PBEsol+DMFT predicts that a (010) slab of IrPdSi2 (Pmc2_1) (12.1 Å film) has a Sommerfeld constant of 1.888 mJ/(mol K²).
DFT-r2SCAN predicts that Y2NiAl3 (P6_3/mmc) has an energy above the convex hull of 57 meV/atom, a cohesive energy of 4.50 eV per atom, a density of states at the Fermi level of 0.71 per eV per atom, a Sommerfeld parameter γ from the bare DOS at EF of 9.96 mJ/(mol K²) and a mass per unit volume of 4.68 g cm⁻³.